Simulation summary

SevenNet-0 (machine-learned potential) run on Au2AgSn2 in I41/amd finished: cell volume (Z = 4) = 467.7 Å³, volume per atom = 23.38 Å³
r2SCAN+rVV10 run on Pb3Bi2Se6 in R-3m finished: cell volume (hexagonal axes, 33 atoms) = 955.0 Å³
r2SCAN run on NbPdB in Pnma finished: cell volume (12 atoms) = 151.1 Å³
r2SCAN+SOC run on Si2GeSn in R-3m finished: cell volume (hexagonal axes, 24 atoms) = 582.3 Å³
r2SCAN run on K2NaTlZn6O8 in P1 finished: cell volume (18 atoms) = 256.9 Å³
BEEF-vdW run on YNiSi in P4/nmm finished: cell volume = 106.9 Å³, number of atoms in the cell = 6, volume per atom = 17.82 Å³
EAM (force field) run on intermetallic Pt12CoNi2 in I4/m finished: cell volume (30 atoms) = 424.0 Å³
PET-OMat-S (machine-learned potential) run on intermetallic Pt5PdCo5Ni in Cm finished: cell volume (24 atoms) = 321.1 Å³
r2SCAN+rVV10 run on Li2Ag in P6/mmm finished: cell volume (3 atoms) = 47.70 Å³, volume per atom = 15.90 Å³
r2SCAN run on intermetallic CrIr3 in P6_3/mmc finished: cell volume = 109.4 Å³, number of formula units Z = 2, volume per atom = 13.68 Å³
PBE run on intermetallic RhIrAl2 in P4/mmm finished: cell volume = 54.45 Å³, number of formula units Z = 1
r2SCAN run on BaRuGeO6 in P312 finished: cell volume = 129.8 Å³, number of formula units Z = 1
PBEsol run on monoclinic barium bismuthate in C2/m finished: cell volume = 328.4 Å³, number of formula units Z = 4, volume per atom = 16.42 Å³
r2SCAN run on intermetallic La6Ir2Cu in P-31m finished: cell volume (Z = 1) = 307.5 Å³
PET-OMAD-S (machine-learned potential) run on AlScIn2N4 (aluminum scandium indium nitride) in P2/m finished: cell volume = 89.41 Å³, number of atoms in the cell = 8
optB86b-vdW run on ScBi2S4I in P4/mmm finished: cell volume = 265.6 Å³, number of atoms in the cell = 8